eta-Hf3N2 | DFT (r2SCAN) | volume of the unit cell (hexagonal axes) 207.9 Å³ | number of formula units Z 3
GaBN2 (No. 38) | r²SCAN+rVV10 | volume of the unit cell (Z = 6) 262.9 Å³